First-principles data

Task: estimate the HSE06, on the structure from r²SCAN result for monoclinic Cd2 Se3 Te1 Zn2 (C2).
Answer: electronic permittivity in HSE06 6.44